First-principles data

Q: What does DFT (r2SCAN) give for BaLaAuO3 (Cmcm)?
A: The nearest-neighbour bond length d(Au–O) is 2.00 angstrom, the nearest-neighbour bond length d(La–O) is 2.41 angstrom and the nearest-neighbour bond length d(Ba–O) is 2.55 angstrom.

Task: estimate the DFT (r2SCAN) result for TiTaPd4 (P4/mmm).
Answer: nearest-neighbour bond length d(Ta–Pd) 2.71 angstrom and nearest-neighbour bond length d(Ti–Pd) 2.71 angstrom

Task: estimate the r2SCAN+rVV10 result for VOF3 (P1).
Answer: nearest-neighbour bond length d(V–O) 1.56 angstrom and nearest-neighbour bond length d(V–F) 1.73 angstrom

Q: What does r2SCAN+rVV10 give for β-TeI (C2/m)?
A: The nearest-neighbour bond length d(Te–I) is 2.78 angstrom and the distance between nearest tellurium atoms is 2.93 angstrom.